{"compound": "scandium iron nickel phosphide (ScFeNiP2)", "space_group": "I-4m2, tetragonal", "method": "DFT-r2SCAN", "imaginary part of the interband dielectric function at 3 eV": 13, "imaginary part of the interband dielectric function at 5 eV": 9.1}
{"compound": "Ba-In-Sn compound Ba2In3Sn2", "space_group": "C2/m, monoclinic", "method": "DFT-r2SCAN", "imaginary part of the interband dielectric function at 3 eV": 15, "imaginary part of the interband dielectric function at 5 eV": 4.5}
{"compound": "La-Co-In compound La3Co2In3", "space_group": "C2/m, monoclinic", "method": "DFT-r2SCAN", "imaginary part of the interband dielectric function at 3 eV": 14, "imaginary part of the interband dielectric function at 5 eV": 7.2}
{"compound": "Y2Ir3Ge", "space_group": "R-3m", "method": "DFT-r2SCAN", "imaginary part of the interband dielectric function at 3 eV": 13, "imaginary part of the interband dielectric function at 5 eV": 8.7}
{"compound": "La-Pd-Al compound La2PdAl10", "space_group": "I4/mmm, tetragonal", "method": "DFT-r2SCAN", "imaginary part of the interband dielectric function at 3 eV": 20, "imaginary part of the interband dielectric function at 5 eV": 7.3}
{"compound": "ordered VW2.5Mo2.5", "space_group": "C2/m, monoclinic", "method": "DFT-r2SCAN", "imaginary part of the interband dielectric function at 3 eV": 23, "imaginary part of the interband dielectric function at 5 eV": 23}
{"compound": "La-Co compound La2Co", "space_group": "C2/m, monoclinic", "method": "r²SCAN+rVV10", "imaginary part of the interband dielectric function at 3 eV": 15, "imaginary part of the interband dielectric function at 5 eV": 5.4}
{"compound": "iron boride (FeB)", "space_group": "I4_1/amd, tetragonal", "method": "DFT-r2SCAN", "imaginary part of the interband dielectric function at 3 eV": 13, "imaginary part of the interband dielectric function at 5 eV": 8.9}
{"compound": "titanium zinc silicide (TiZn2Si)", "space_group": "P4/mmm, tetragonal", "method": "DFT-r2SCAN", "imaginary part of the interband dielectric function at 3 eV": 17, "imaginary part of the interband dielectric function at 5 eV": 15}
{"compound": "tantalum niobium germanide (TaNb2Ge)", "space_group": "I-4, tetragonal", "method": "DFT-r2SCAN", "imaginary part of the interband dielectric function at 0.5 eV": 87, "imaginary part of the interband dielectric function at 0.75 eV": 55, "imaginary part of the interband dielectric function at 1 eV": 49, "imaginary part of the interband dielectric function at 1.25 eV": 35, "imaginary part of the interband dielectric function at 1.5 eV": 32, "imaginary part of the interband dielectric function at 2 eV": 24}
{"compound": "TaSe2S", "space_group": "Cmcm, orthorhombic", "method": "r²SCAN+rVV10", "imaginary part of the interband dielectric function at 0.5 eV": 26, "imaginary part of the interband dielectric function at 0.75 eV": 7.5, "imaginary part of the interband dielectric function at 1 eV": 8.5, "imaginary part of the interband dielectric function at 1.25 eV": 9.5, "imaginary part of the interband dielectric function at 1.5 eV": 8.2, "imaginary part of the interband dielectric function at 2 eV": 7.0}
{"compound": "Pd-Pt-Ag compound PdPt2Ag", "space_group": "R-3m, rhombohedral", "method": "DFT-r2SCAN", "imaginary part of the interband dielectric function at 3 eV": 11, "imaginary part of the interband dielectric function at 5 eV": 4.9}
{"compound": "Sc-Au-Al compound ScAuAl2", "space_group": "Cmcm, orthorhombic", "method": "DFT-r2SCAN", "imaginary part of the interband dielectric function at 0.5 eV": 22, "imaginary part of the interband dielectric function at 0.75 eV": 21, "imaginary part of the interband dielectric function at 1 eV": 27, "imaginary part of the interband dielectric function at 1.25 eV": 34, "imaginary part of the interband dielectric function at 1.5 eV": 30, "imaginary part of the interband dielectric function at 2 eV": 26}
{"compound": "Ba-Al-Pb compound Ba5Al5Pb", "space_group": "P-6m2, hexagonal", "method": "DFT-r2SCAN", "imaginary part of the interband dielectric function at 3 eV": 15, "imaginary part of the interband dielectric function at 5 eV": 4.0}
{"compound": "titanium copper indium nitride (Ti4CuInN2)", "space_group": "P-6m2, hexagonal", "method": "DFT-r2SCAN", "imaginary part of the interband dielectric function at 3 eV": 14, "imaginary part of the interband dielectric function at 5 eV": 11}
{"compound": "Zn4Al", "space_group": "I4/m", "method": "DFT-r2SCAN", "imaginary part of the interband dielectric function at 3 eV": 14, "imaginary part of the interband dielectric function at 5 eV": 1.5}
{"compound": "SbTe3", "space_group": "Pmmm, orthorhombic", "method": "r²SCAN+rVV10", "imaginary part of the interband dielectric function at 0.5 eV": 151, "imaginary part of the interband dielectric function at 0.75 eV": 51, "imaginary part of the interband dielectric function at 1 eV": 37, "imaginary part of the interband dielectric function at 1.25 eV": 32, "imaginary part of the interband dielectric function at 1.5 eV": 29, "imaginary part of the interband dielectric function at 2 eV": 10}
{"compound": "calcium gold germanide (CaAu11Ge)", "space_group": "C2/m, monoclinic", "method": "DFT-r2SCAN", "imaginary part of the interband dielectric function at 0.5 eV": 107, "imaginary part of the interband dielectric function at 0.75 eV": 63, "imaginary part of the interband dielectric function at 1 eV": 41, "imaginary part of the interband dielectric function at 1.25 eV": 32, "imaginary part of the interband dielectric function at 1.5 eV": 20, "imaginary part of the interband dielectric function at 2 eV": 13}
{"compound": "tantalum platinum nitride (Ta3Pt2N)", "space_group": "P4_132, cubic", "method": "DFT-r2SCAN", "imaginary part of the interband dielectric function at 0.5 eV": 132, "imaginary part of the interband dielectric function at 0.75 eV": 86, "imaginary part of the interband dielectric function at 1 eV": 54, "imaginary part of the interband dielectric function at 1.25 eV": 26, "imaginary part of the interband dielectric function at 1.5 eV": 25, "imaginary part of the interband dielectric function at 2 eV": 21}
{"compound": "Y-Zn-In compound Y5Zn4In", "space_group": "P4/mmm, tetragonal", "method": "DFT-r2SCAN", "imaginary part of the interband dielectric function at 0.5 eV": 27, "imaginary part of the interband dielectric function at 0.75 eV": 10, "imaginary part of the interband dielectric function at 1 eV": 15, "imaginary part of the interband dielectric function at 1.25 eV": 22, "imaginary part of the interband dielectric function at 1.5 eV": 23, "imaginary part of the interband dielectric function at 2 eV": 20}
{"compound": "Y-Rh-Au compound Y2RhAu", "space_group": "Amm2, orthorhombic", "method": "DFT-r2SCAN", "imaginary part of the interband dielectric function at 3 eV": 12, "imaginary part of the interband dielectric function at 5 eV": 5.3}
{"compound": "HfZrPt4Zn2", "space_group": "P4/mmm", "method": "DFT-r2SCAN", "imaginary part of the interband dielectric function at 3 eV": 17, "imaginary part of the interband dielectric function at 5 eV": 11}
{"compound": "ScHf2ZrP4", "space_group": "P2/m", "method": "DFT-r2SCAN", "imaginary part of the interband dielectric function at 3 eV": 10, "imaginary part of the interband dielectric function at 5 eV": 9.9}
{"compound": "Sc2Co2Si2C", "space_group": "C2/m", "method": "DFT-r2SCAN", "imaginary part of the interband dielectric function at 0.5 eV": 56, "imaginary part of the interband dielectric function at 0.75 eV": 46, "imaginary part of the interband dielectric function at 1 eV": 32, "imaginary part of the interband dielectric function at 1.25 eV": 23, "imaginary part of the interband dielectric function at 1.5 eV": 17, "imaginary part of the interband dielectric function at 2 eV": 15}